Formula & Symmetry & Case & Method & Remark & Result \\
\hline
Hf$_2$ON$_2$ & P1 & $\mathrm{O_{i}}$ & r2SCAN with HSE06 band edges & - & no. of unpaired electrons for defect charge +1 1; no. of unpaired electrons for defect charge 0 0.00; no. of unpaired electrons for defect charge -2 0.00 \\
Mg4TiN4 & P-1 & Cr on Mg's site, site 2i at 0.25 0.74 0.5 & r2SCAN with HSE06 band edges & - & no. of unpaired electrons for defect charge +3 1; no. of unpaired electrons for defect charge +2 2; no. of unpaired electrons for defect charge +1 3; no. of unpaired electrons for defect charge 0 4 \\
Ba$_3$SrTi$_4$O$_{12}$ & I4mm & $\mathrm{V_{Ti}}$ & r2SCAN with HSE06 band edges & further charges may be stable; By its imaginary polar vibration the perfect crystal would distort at 0 K, and these numbers are for the undistorted form & no. of unpaired electrons for defect charge +2 0.00; no. of unpaired electrons for defect charge +1 1; no. of unpaired electrons for defect charge -4 0.00 \\
Sr$_2$V$_2$O$_7$ & C2/m & $\mathrm{Cl_{O}}$, 2c lattice site at (0, 0, 0.5) in reduced coordinates & r2SCAN with HSE06 band edges & further charges may be stable & no. of unpaired electrons for defect charge +1 0.00; no. of unpaired electrons for defect charge 0 1 \\
LaInGeS$_4$ & P2$_1$ & $\mathrm{Al_{Ge}}$ & r2SCAN+rVV10 with HSE06 band edges & - & no. of unpaired electrons for defect charge +1 0.00; no. of unpaired electrons for defect charge 0 1; no. of unpaired electrons for defect charge -1 0.00 \\
cubic AlSb & - & $\mathrm{Eu_{Al}}$ & r2SCAN+rVV10 with HSE06 band edges & - & no. of unpaired electrons for defect charge +1 7; no. of unpaired electrons for defect charge 0 6; no. of unpaired electrons for defect charge -1 7 \\
La$_2$Ag$_2$O$_2$TeSe & P4mm & $\mathrm{V_{O}}$ & r2SCAN with HSE06 band edges & further charges may be stable & no. of unpaired electrons for defect charge +2 0.00; no. of unpaired electrons for defect charge +1 1; no. of unpaired electrons for defect charge 0 0.00 \\
α-AlF$_3$ & - & $\mathrm{Cl_{F}}$ & r2SCAN with HSE06 band edges & - & no. of unpaired electrons for defect charge +2 0.00; no. of unpaired electrons for defect charge +1 1; no. of unpaired electrons for defect charge 0 0.00 \\
CaSc$_2$S$_4$ & Pnma & $\mathrm{Co_{Sc}}$, 4c lattice site at (0.09, 0.25, 0.9) in reduced coordinates & r2SCAN with HSE06 band edges & - & no. of unpaired electrons for defect charge +1 1; no. of unpaired electrons for defect charge 0 0.00; no. of unpaired electrons for defect charge -1 3; no. of unpaired electrons for defect charge -2 2 \\
Sr$_5$Ge$_2$N$_6$ & C2/c & $\mathrm{V_{Ge}}$ & r2SCAN with HSE06 band edges & - & no. of unpaired electrons for defect charge +2 0.00; no. of unpaired electrons for defect charge 0 0.00; no. of unpaired electrons for defect charge -1 1; no. of unpaired electrons for defect charge -2 0.00; no. of unpaired electrons for defect charge -4 0.00 \\
ScI$_3$ & R-3 & $\mathrm{Te_{I}}$ & r2SCAN+rVV10 with HSE06 band edges & - & no. of unpaired electrons for defect charge +1 0.00; no. of unpaired electrons for defect charge 0 1; no. of unpaired electrons for defect charge -1 0.00 \\
Mg$_4$Te$_3$S & Pmn2$_1$ & $\mathrm{F_{S}}$ & r2SCAN+rVV10 with HSE06 band edges & - & no. of unpaired electrons for defect charge +1 0.00; no. of unpaired electrons for defect charge 0 1; no. of unpaired electrons for defect charge -1 0.00 \\
Mg$_2$ZnP$_2$ & P3m1 & $\mathrm{Co_{Mg}}$, 1a (0, 0, 0) & r2SCAN with HSE06 band edges & further charges may be stable & no. of unpaired electrons for defect charge +2 1; no. of unpaired electrons for defect charge 0 3; no. of unpaired electrons for defect charge -1 2 \\
Ca$_6$HfO$_8$ & Fm-3m & $\mathrm{Cl_{O}}$, site multiplicity 24, Wyckoff letter e, coordinates 0.22 0 0 & r2SCAN with HSE06 band edges & further charges may be stable & no. of unpaired electrons for defect charge +1 0.00; no. of unpaired electrons for defect charge 0 1 \\
BaPbF$_6$ & R-3 & $\mathrm{V_{F}}$ & r2SCAN with HSE06 band edges & - & no. of unpaired electrons for defect charge +1 0.00; no. of unpaired electrons for defect charge 0 1; no. of unpaired electrons for defect charge -1 0.00 \\
columbite-type MgNb$_2$O$_6$ & - & $\mathrm{Ti_{Nb}}$ & r2SCAN with HSE06 band edges & - & no. of unpaired electrons for defect charge +3 0.00; no. of unpaired electrons for defect charge +2 1; no. of unpaired electrons for defect charge +1 0.00; no. of unpaired electrons for defect charge -1 0.00 \\
Ca$_3$MgO$_4$ & Cmmm & $\mathrm{Li_{Mg}}$ & r2SCAN with HSE06 band edges & further charges may be stable & no. of unpaired electrons for defect charge 0 1; no. of unpaired electrons for defect charge -1 0.00 \\
Cd(HF)(AsF$_6$)$_2$ & P2$_1$/c & $\mathrm{In_{Cd}}$ & r2SCAN with HSE06 band edges & - & no. of unpaired electrons for defect charge +1 0.00; no. of unpaired electrons for defect charge 0 1; no. of unpaired electrons for defect charge -1 0.00 \\
α-B & - & $\mathrm{Si_{B}}$, 18h site at (0.14, 0.86, 0.14) & r2SCAN with HSE06 band edges & - & no. of unpaired electrons for defect charge +1 0.00; no. of unpaired electrons for defect charge 0 1; no. of unpaired electrons for defect charge -1 0.00 \\
Li$_4$Ta$_3$NbO$_{12}$ & R3 & $\mathrm{Ti_{Nb}}$ & r2SCAN with HSE06 band edges & - & no. of unpaired electrons for defect charge +3 0.00; no. of unpaired electrons for defect charge +2 1; no. of unpaired electrons for defect charge +1 0.00; no. of unpaired electrons for defect charge -1 0.00 \\
6H-SiC & P63mc & Al on Si's site, site 2a at 0 0 0 & r2SCAN with HSE06 band edges & further charges may be stable & no. of unpaired electrons for defect charge 0 1; no. of unpaired electrons for defect charge -1 0.00 \\
ilmenite-type ZnTiO$_3$ & R-3 & $\mathrm{Zn_{i}}$ & r2SCAN with HSE06 band edges & further charges may be stable & no. of unpaired electrons for defect charge +2 0.00; no. of unpaired electrons for defect charge 0 2 \\
Sr2ScTaO6 & P21/c & Mg on Sc's site & r2SCAN with HSE06 band edges & further charges may be stable & no. of unpaired electrons for defect charge +1 0.00; no. of unpaired electrons for defect charge 0 1; no. of unpaired electrons for defect charge -1 0.00 \\
stannite Cu2ZnGeS4 & I-42m & Mn on Zn's site & r2SCAN with HSE06 band edges & - & no. of unpaired electrons for defect charge 0 5 \\